Simulation summary

Formula & Symmetry & Case & Method & Remark & Result \\
\hline
CaV$_4$O$_8$ & Cm & - & r2SCAN+U & - & ΔE$_{hull}$ 99 meV/atom; crystallographic density D$_x$ 4.25 g/cm3 \\
rubidium germanium iodide & P2$_1$2$_1$2$_1$ & - & r2SCAN+rVV10 & - & ΔE$_{hull}$ 0.0 meV/atom; cohesive energy E$_c$ 2.74 eV per atom; crystallographic density D$_x$ 4.69 g/cm3; energy of formation including the spin-orbit interaction -0.877 eV per atom \\
Sr(IO3)2·H2O & C2/c & electrons & r2SCAN+SOC & - & Seebeck coefficient at 300 K and a carrier concentration of 1e+18 cm⁻³ -589 uV/K; Seebeck coefficient at 300 K and a carrier concentration of 1e+19 cm⁻³ -392 uV/K; Seebeck coefficient at 300 K and a carrier concentration of 1e+20 cm⁻³ -206 uV/K; Seebeck coefficient at 300 K and a carrier concentration of 1e+21 cm⁻³ -68 uV/K \\
HgCd3S4 & P-43m & - & r2SCAN and r2SCAN+rVV10 & - & high-frequency dielectric constant 6.26; lattice contribution to the static dielectric constant 5.15; optical index n 2.50; birefringence 0.000; sub-bandgap reflectance 0.184; electronic contribution to the polarizability 30.6 Å³ per formula unit \\
Sr$_2$CoHfO$_6$ & Fm$\bar{3}$m & - & HSE06 hybrid DFT & - & calculated min. direct gap 2.33 eV; calculated electronic band gap E$_g$ with SOC included 2.31 eV \\
tetragonal NdFe₂Si₂ & I4/mmm & - & r2SCAN meta-GGA & - & interband ε$_2$ at 0.5 eV 42; interband ε$_2$ at 0.75 eV 31; interband ε$_2$ at 1 eV 26; interband ε$_2$ at 1.25 eV 22; interband ε$_2$ at 1.5 eV 19; interband ε$_2$ at 2 eV 14 \\
Rb$_3$TlCl$_4$ & I4/mmm & (100)-plane biaxial strain: -3% & r2SCAN meta-GGA & - & calculated E$_g$ (direct) 4.108 eV \\
GeRuSe & Pmn2$_1$ & - & r2SCAN shifted to the HSE06 gap & - & n$_∞$ 4.08; high-frequency dielectric constant 16.6; n(589 nm) 5.15; long-wavelength refractive-index anisotropy 0.507; 589 nm birefringence 0.770; optical absorption edge at 1 μm⁻¹ (direct transitions only) 1.50 eV \\
Ba$_2$Fe$_3$O$_5$ & Cmmm & - & PET-OMat-S (machine-learned potential) & doubtful: it relaxed to a cell whose proportions differ from the given one's by over 8% & volume per atom 16.4 Å^3/atom \\
NbMn$_4$Pt$_{15}$ & P4/mmm & - & r2SCAN meta-GGA & - & calculated electronic band gap E$_g$ with SOC included 0.00 eV \\
Ti$_6$Ir$_7$Ga$_{16}$ & Fm$\bar{3}$m & - & r2SCAN meta-GGA & - & ħω_p (intraband, unscreened) 2.33 eV; negative of the ratio of the real to the imaginary part of the permittivity at 633 nm 0.10; solar absorptance at zero transmittance 43 %; VLT (10 nm film) 21 %; ⟨ε$_2$^inter⟩ (800–2500 nm) 32 \\
NaTlCa$_2$Br$_6$ & R3 & - & r2SCAN+rVV10 & - & electron band mass 0.87 m_0 \\